| Crystal | Symmetry | System | Functional | Remark | Result |
|---|---|---|---|---|---|
| BiCrI6 | C2 | - | LDA (VWN) | - | directionally averaged hole effective mass (harmonic mean) 2.015 m_e; maximum atom-resolved spin moment 2.885 Bohr magnetons |
| TaRhSi | Pnma | hole carriers | HSE06+SOC | - | Seebeck coefficient S at T = 900 K and doping concentration 1e+18 cm⁻³ 2 μV/K; Seebeck coefficient S at T = 900 K and doping concentration 1e+19 cm⁻³ 2 μV/K; Seebeck coefficient S at T = 900 K and doping concentration 1e+20 cm⁻³ 4 μV/K; Seebeck coefficient S at T = 900 K and doping concentration 1e+21 cm⁻³ 12 μV/K |
| CrSeI | P2_1/m | - | rVV10 | doubtful | m_e* 0.51 m_e |
| La6CoIn | C2/m | - | r2SCAN | - | CIELAB lightness L* 82; CIELAB red-green coordinate a* 1; colour coordinate b* 3; C* 3 |